Computed values

triclinic V7O13 [P1]
functional: r2SCAN+U
effective mass of electrons: 6.60 mₑ

tetragonal MgAl2Te4 [I-4]
functional: r2SCAN and r2SCAN+rVV10
largest linear electro-optic coefficient: 3.41 pm/V
maximum n³r: 54.6 pm/V
maximum electro-optic figure of merit n³r/ε (ε along the field): 6.43 pm/V

19H-SiC [P3m1]
functional: DFT-r2SCAN
me* in the ab plane: 0.34 mₑ
electron effective mass along the c axis: 3.6 mₑ
measured: SiC (4H, P63mc): electron mass 0.42 m_e (in the basal plane, 298 K); SiC (6H, P63mc): electron mass 2 m_e (along c, 298 K)

LaAu4Al8Si [P4mm]
functional: DFT-r2SCAN
unscreened Drude plasma energy: 4.26 eV
lowest principal unscreened plasma frequency: 2.44 eV
lowest-energy plasmon: 14.81 eV
solar absorptance of an opaque sample: 41 %
visible light transmittance of a 10 nm film: 31 %
spectral extent of optical hyperbolicity: 0.00 eV

orthorhombic LaY2In [Imm2]
functional: DFT-r2SCAN
spectral extent of optical hyperbolicity: 0.00 eV
avg. Im ε_inter for λ from 800 to 2500 nm: 36

monoclinic Hf2CrMn2Fe [C2/m]
functional: DFT-PBEsol
lowest zone-centre optic mode frequency (negative when imaginary): 142.7 cm-1

orthorhombic Cs2Ni3S4 [Fmmm], for T = 300 K
functional: DFT-r2SCAN
median vg (heat carriers, highest-κ direction): 1.7 km s⁻¹
median τ of heat-carrying phonons along the κ_max direction: 5.8 ps

tetragonal Ti4Ir5Cu [P4/mmm]
functional: DFT-r2SCAN
interband contribution to ε2 at 0.5 eV: 61
interband contribution to ε2 at 0.75 eV: 36
interband contribution to ε2 at 1 eV: 27
interband contribution to ε2 at 1.25 eV: 19
interband contribution to ε2 at 1.5 eV: 21
interband contribution to ε2 at 2 eV: 23

tetragonal Fe3B2 [P4/mbm], spin-restricted
functional: DFT-r2SCAN
E_f: 0.15 eV/atom

Sr3MoO6 [R-3], Ca on Sr's site
functional: the study of a defect (r2SCAN, against HSE06's band edges)
defect formation energy E_f (EF at midgap, most favorable chemical potentials): 0.63 eV

C10H14MnN8O2 [P-1]
functional: r2SCAN+rVV10
F_vib including zero-point energy at 50 K: 199 meV atom⁻¹
F_vib including zero-point energy at 100 K: 197 meV atom⁻¹
F_vib including zero-point energy at 200 K: 190 meV atom⁻¹
F_vib including zero-point energy at 298 K: 178 meV atom⁻¹
F_vib including zero-point energy at 600 K: 119 meV atom⁻¹
F_vib including zero-point energy at 1000 K: 4 meV atom⁻¹

monoclinic Bi14O16(SeO4)5 [C2]
functional: DFT-r2SCAN
Bader partial charge averaged over Bi sites: 2.00 e
Bader partial charge averaged over Se sites: 2.95 e
Bader partial charge averaged over O sites: -1.19 e